DFT results

r2SCAN+rVV10 gives C$_{16}$H$_{11}$BrO (P1, triclinic) a unit cell volume of 293.4 Å³, a number of formula units Z of 1 and a volume per atom of 10.12 Å³. DFT-PBEsol predicts that Ag (Fm$\bar{3}$m, cubic) has a unit cell volume (4 atoms) of 66.75 Å³. r2SCAN+rVV10 gives Cs$_2$PbMgI$_6$ (Fm$\bar{3}$m, cubic) a unit cell volume of 1761 Å³ and a number of formula units Z of 4. DFT-r2SCAN gives LaHO$_2$ (P2$_1$/m, monoclinic) a unit cell volume of 107.0 Å³, a number of formula units Z of 2 and a volume per atom of 13.38 Å³. PET-OMat-S (machine-learned potential) predicts that ZnCoB (P4/nmm, tetragonal) has a unit cell volume of 62.99 Å³ and a number of formula units Z of 2. MACE-MPA-0 (machine-learned potential) gives LaCuS$_3$ (R$\bar{3}$c, rhombohedral) a unit cell volume (hexagonal axes, 30 atoms) of 588.6 Å³. vdW-DF-C09 gives Hg6SSe4Te (P3m1) a unit cell volume (12 atoms) of 344.8 Å³ and a volume per atom of 28.73 Å³. DFT-PBEsol gives NaSr$_2$CrO$_4$(SO$_4$)(OH) (P3$_1$21, trigonal) a unit cell volume of 595.8 Å³ and a number of formula units Z of 3. DFT-r2SCAN gives ScLuO$_3$ (R3, rhombohedral) a unit cell volume (hexagonal axes) of 761.6 Å³ and a number of formula units Z of 12. vdW-DF3-opt1 gives Cs2PdSe2 (Pbam) a unit cell volume (10 atoms) of 313.1 Å³. DFT-PBE gives rhombohedral Sb (R$\bar{3}$m, rhombohedral) a unit cell volume (hexagonal axes) of 191.7 Å³, a number of atoms in the cell of 6 and a volume per atom of 31.95 Å³. DFT-r2SCAN predicts that Ti$_{10}$Zn$_8$AlGa (I4/mmm, tetragonal) has a unit cell volume of 610.9 Å³, a number of formula units Z of 2 and a volume per atom of 15.27 Å³. rigid-ion Morse (force field) gives TiSi3O8 (Cmmm) a unit cell volume of 212.6 Å³, a number of atoms in the cell of 24 and a volume per atom of 8.857 Å³. r2SCAN+rVV10 predicts that Rb$_2$CuAsCl$_6$ (Fm$\bar{3}$m, cubic) has a unit cell volume (40 atoms) of 981.6 Å³. GFN1-xTB (tight binding) gives In4AsN3 (Cm) a unit cell volume of 310.0 Å³, a number of atoms in the cell of 16 and a volume per atom of 19.38 Å³. EAM (force field) predicts that Ta$_5$W (P4/mmm, tetragonal) has a unit cell volume of 105.4 Å³, a number of formula units Z of 1 and a volume per atom of 17.57 Å³. rVV10 predicts that GeSnS$_3$Se (P3m1, trigonal) has a unit cell volume of 137.1 Å³ and a number of formula units Z of 1. DFT-r2SCAN gives GaAl$_3$As$_4$ (P2/m, monoclinic) a unit cell volume of 147.0 Å³ and a number of formula units Z of 1. DFT-r2SCAN predicts that Mg$_2$CdWSe$_6$ (Imm2, orthorhombic) has a unit cell volume of 616.3 Å³ and a number of formula units Z of 2. HSE06+D3(BJ) gives HfZrPtSe6 (P3m1) a unit cell volume of 202.7 Å³ and a number of atoms in the cell of 9. DFT-r2SCAN predicts that Cs$_2$FeH$_8$ (I$\bar{4}$2m, tetragonal) has a unit cell volume of 379.5 Å³, a number of formula units Z of 2 and a volume per atom of 17.25 Å³. DFT-r2SCAN predicts that CaCu3Ga2Ru2O12 (C2/m) has a unit cell volume (40 atoms) of 399.6 Å³. DFT-r2SCAN gives K2RbSc3Te6 (Cm) a unit cell volume (Z = 2) of 800.9 Å³. DFT-r2SCAN predicts that Zn$_2$InPN$_4$ (Pmn2$_1$, orthorhombic) has a unit cell volume (Z = 2) of 184.2 Å³ and a volume per atom of 11.51 Å³.